Simulation summary

Sr2CrN3 (strontium chromium nitride) in P-1, triclinic, at 300 kelvin | r2SCAN | upper cut-off frequency enclosing 50% of the integrated spectral thermal conductivity κ(ω) 55 cm⁻¹ | upper cut-off frequency enclosing 90% of the integrated spectral thermal conductivity κ(ω) 163 cm⁻¹
PdPtS2 (palladium platinum sulfide) in Pmmm, orthorhombic, at 600 kelvin | r2SCAN | upper cut-off frequency enclosing 50% of the integrated spectral thermal conductivity κ(ω) 67 cm⁻¹ | upper cut-off frequency enclosing 90% of the integrated spectral thermal conductivity κ(ω) 133 cm⁻¹
TlGdSe2 (thallium gadolinium selenide) in R-3m, rhombohedral, at 300 kelvin | r2SCAN+rVV10 | upper cut-off frequency enclosing 50% of the integrated spectral thermal conductivity κ(ω) 39 cm⁻¹ | upper cut-off frequency enclosing 90% of the integrated spectral thermal conductivity κ(ω) 142 cm⁻¹
Aurivillius-phase Bi2W2O9 in Pbcn, orthorhombic, at 300 kelvin | r2SCAN | upper cut-off frequency enclosing 50% of the integrated spectral thermal conductivity κ(ω) 85 cm⁻¹ | upper cut-off frequency enclosing 90% of the integrated spectral thermal conductivity κ(ω) 394 cm⁻¹
TiRuIrGa in F-43m, at 600 K | r2SCAN | upper cut-off frequency enclosing 50% of the integrated spectral thermal conductivity κ(ω) 94 cm⁻¹ | upper cut-off frequency enclosing 90% of the integrated spectral thermal conductivity κ(ω) 204 cm⁻¹
MgMnF6 (magnesium manganese fluoride) in R-3, rhombohedral, at 300 kelvin | r2SCAN+U | upper cut-off frequency enclosing 50% of the integrated spectral thermal conductivity κ(ω) 75 cm⁻¹ | upper cut-off frequency enclosing 90% of the integrated spectral thermal conductivity κ(ω) 301 cm⁻¹
alpha-zinc molybdate, at 300 kelvin | r2SCAN | upper cut-off frequency enclosing 50% of the integrated spectral thermal conductivity κ(ω) 39 cm⁻¹
Sr3CaTe4 (strontium calcium telluride) in Cmmm, orthorhombic, at 300 kelvin | r2SCAN+rVV10 | upper cut-off frequency enclosing 50% of the integrated spectral thermal conductivity κ(ω) 50 cm⁻¹ | upper cut-off frequency enclosing 90% of the integrated spectral thermal conductivity κ(ω) 90 cm⁻¹